Computed values

| Formula | Symmetry | Functional | Result |
|---|---|---|---|
| CuN₂STi₄ | P6̄m2 | DFT (r2SCAN) | 3p orbital population per S atom (occupied states) 4.6; normalized first moment of the occupied S 3p projected density of states about E_F -5.63 eV |
| C₂H₇NS | Cc | r2SCAN+rVV10 | 3p orbital population per S atom (occupied states) 4.6; occupied S 3p band center relative to the valence band maximum -1.25 eV |
| Ti10Ga6N | P-31m | DFT (r2SCAN) | 3d orbital population per Ti atom (occupied states) 2.8; normalized first moment of the occupied Ti 3d projected density of states about E_F -1.44 eV; 4s orbital population per Ga atom (occupied states) 1.2; normalized first moment of the occupied Ga 4s projected density of states about E_F -6.55 eV; 4p orbital population per Ga atom (occupied states) 2.6; normalized first moment of the occupied Ga 4p projected density of states about E_F -2.19 eV |
| C₁₆H₁₂ClN₃S | P1̄ | r2SCAN+rVV10 | 2p orbital population per C atom (occupied states) 2.8; occupied C 2p band center relative to the valence band maximum -5.01 eV; 1s orbital population per H atom (occupied states) 0.7; occupied H 1s band center relative to the valence band maximum -5.75 eV; 2p orbital population per N atom (occupied states) 3.4; occupied N 2p band center relative to the valence band maximum -3.90 eV |
| BiCa₂LaO₆ | P2₁/c | DFT (r2SCAN) | 5d orbital population per La atom (occupied states) 1.2; occupied La 5d band center relative to the valence band maximum -2.14 eV; 4f orbital population per La atom (occupied states) 0.3; occupied La 4f band center relative to the valence band maximum -1.08 eV; 6s orbital population per Bi atom (occupied states) 1.0; occupied Bi 6s band center relative to the valence band maximum -8.05 eV |
| Ca3CmTi4O12 | Pm | r2SCAN+U | 2p orbital population per O atom (occupied states) 5.0; normalized first moment of the occupied O 2p projected density of states about E_F -5.37 eV |
| Co₃Ni₂Pt₄ | C2/m | DFT (r2SCAN) | 3d orbital population per Co atom (occupied states) 7.6; normalized first moment of the occupied Co 3d projected density of states about E_F -2.83 eV; 3d orbital population per Ni atom (occupied states) 8.8; normalized first moment of the occupied Ni 3d projected density of states about E_F -2.12 eV; 5d orbital population per Pt atom (occupied states) 9.0; normalized first moment of the occupied Pt 5d projected density of states about E_F -3.86 eV |
| BaSn2P2 | R-3m | r2SCAN+rVV10 | 5p orbital population per Ba atom (occupied states) 6.0; normalized first moment of the occupied Ba 5p projected density of states about E_F -14.26 eV; 5s orbital population per Sn atom (occupied states) 1.6; normalized first moment of the occupied Sn 5s projected density of states about E_F -7.13 eV; 5p orbital population per Sn atom (occupied states) 2.2; 3p orbital population per P atom (occupied states) 4.1 |
| Li₆MnO₂₄P₆V₃ | P1 | r2SCAN+U | 3d orbital population per Mn atom (occupied states) 5.2; occupied Mn 3d band center relative to the valence band maximum -2.42 eV; 3d orbital population per V atom (occupied states) 3.0; occupied V 3d band center relative to the valence band maximum -3.04 eV; 3p orbital population per P atom (occupied states) 1.0; occupied P 3p band center relative to the valence band maximum -6.72 eV |
| Ca₂Pd₂Pt₇Sr | R3̄m | DFT (r2SCAN) | 4d orbital population per Pd atom (occupied states) 9.4; normalized first moment of the occupied Pd 4d projected density of states about E_F -2.55 eV; 5d orbital population per Pt atom (occupied states) 9.1; normalized first moment of the occupied Pt 5d projected density of states about E_F -3.31 eV |
| alluaudite-type Fe₃Na₂O₁₂P₃ | - | r2SCAN+U | 3d orbital population per Fe atom (occupied states) 6.0; occupied Fe 3d band center relative to the valence band maximum -4.83 eV; 3p orbital population per P atom (occupied states) 1.0; occupied P 3p band center relative to the valence band maximum -6.86 eV; 2p orbital population per O atom (occupied states) 5.1; occupied O 2p band center relative to the valence band maximum -4.62 eV |
| Cl₆Cu₂MnRb₂ | C2/m | r2SCAN+U+rVV10 | 3p orbital population per Cl atom (occupied states) 5.7; occupied Cl 3p band center relative to the valence band maximum -3.70 eV |